We ran HSE06+SOC on CB electrons in magnesium germanium arsenide (MgGeAs2) (I-42d, #122) and found that its peak thermoelectric power factor per relaxation time at 300 K is 22 ×10¹⁰ W/(m K² s), its peak thermoelectric power factor per relaxation time at 600 K is 62 ×10¹⁰ W/(m K² s) and its peak thermoelectric power factor per relaxation time at 900 K is 94 ×10¹⁰ W/(m K² s).
When CaLa3Mg (C2/m, #12) is calculated with r²SCAN, the elastic tensor component C11 is 35.3 GPa, the elastic tensor component C12 is 18.2 GPa, the elastic tensor component C13 is 15.7 GPa, the elastic tensor component C22 is 36.8 GPa, the elastic tensor component C23 is 16.2 GPa and the elastic tensor component C33 is 32.3 GPa.
When Na2InScSeS3 (Pm, #6) is calculated with r²SCAN, the orientationally averaged effective hole mass (harmonic average) is 0.574 m₀.
We ran G0W0@r²SCAN on beta-ruthenium tetraphosphide (with r2SCAN cell and atomic positions) and found that its theoretical smallest valence-to-conduction band separation at the same k-point is 1.83 eV. When RuP4 (P-1) is measured, the band gap is 0.64 eV (h, triclinic, powder, 400 to 550 K, thermal gap, twice the resistivity activation energy, resistivity vs temperature).
When BaCuSn3 (I4mm, #107) (biaxially strained by +0.5% in the (100) plane) is calculated with GGA-PBEsol, the cell volume per atom is 26 Å³ per atom.
We ran r²SCAN on CaSnS3 (R-3) and found that its theoretical direct-gap volume deformation potential aV is -1.53 eV and its bulk modulus of elasticity is 62.5 GPa.
We ran rev-vdW-DF2 on TaMoS2Se2 (R3m, #160) and found that its unit-cell parameter a is 3.315 Å, its c-axis length is 37.20 Å, its density ρ is 7.021 g/cm^3 and its mean NN distance is 2.488 Å.
We ran r²SCAN on TiNb2S4 (C2/m, #12) and found that its Ti 3d partial density of states at the Fermi level per eV per Ti atom is 1.10, its Nb 4d partial density of states at the Fermi level per eV per Nb atom is 0.40 and its S 3p partial density of states at the Fermi level per eV per S atom is 0.063.
We ran r²SCAN on titanium monoantimonide (TiSb) (P6_3/mmc, #194) and found that its average Bader charge of Ti is 1.29 e and its average Bader charge of Sb is -1.29 e.
We ran r²SCAN on Cu2GaSeS2 (Cc, #9) and found that its elastic tensor component C46 is -10.7 GPa.
We ran r²SCAN+U on CuCrF5 (C2/c, #15) and found that its density ρ is 4.13 g/cm^3.
When CaAl4O7 (Pnma) is calculated with HSE06, the theoretical VBM–CBM gap is 5.7 eV.
When monoclinic chromium(III) chloride (calculated at 600 K) is calculated with r²SCAN+U+rVV10, the percentage ratio of third-order to harmonic forces under classical thermal sampling is 23, the four-phonon scattering as a percentage of all scattering of heat-carrying phonons is 14 and the percent of lattice heat conduction due to interband phonon tunneling is 5.
When CuTi3S6 (R-3) is calculated with r²SCAN, the imaginary part of the interband dielectric function at 0.5 eV is 3.6, the imaginary part of the interband dielectric function at 0.75 eV is 5.0, the imaginary part of the interband dielectric function at 1 eV is 12, the imaginary part of the interband dielectric function at 1.25 eV is 15, the imaginary part of the interband dielectric function at 1.5 eV is 14 and the imaginary part of the interband dielectric function at 2 eV is 10.
We ran SevenNet-l3i5 (machine-learned potential) on Ti2NbSi2 (P4/mbm, #127) and found that its lowest zone-centre optic mode frequency (negative when imaginary) is 112.2 cm⁻¹.
When Hf2NbWC4 (C2/m, #12) is calculated with r²SCAN, the cell volume per atom is 12 Å³ per atom.